{"formula": "Sb₄Se₃S₃", "sg": "Pmc2₁", "case": "H at an interstitial site", "xc": "HSE06", "(-/+) charge transition level above the VBM [eV]": 1.18, "(-/+) charge transition level below the CBM [eV]": 0.32}
{"formula": "AlSiSe₃", "sg": "P3̄1m", "case": "Se-site F", "xc": "HSE06", "(-/+) charge transition level above the VBM [eV]": 1.44, "(-/+) charge transition level below the CBM [eV]": 1.07}